With HSE06+D3, we obtain for cubic As4O6 a volume of the conventional unit cell of 1296 Å³, a number of atoms in the cell of 80 and a volume per atom of 16.20 Å³.

With DFT-PBEsol, we obtain for KAg3CdC6N6 [P312] (remark: doubtful: it relaxed to a cell whose proportions differ from the given one's by over 8%) a volume of the conventional unit cell of 330.8 Å³, a number of atoms in the cell of 17 and a volume per atom of 19.46 Å³.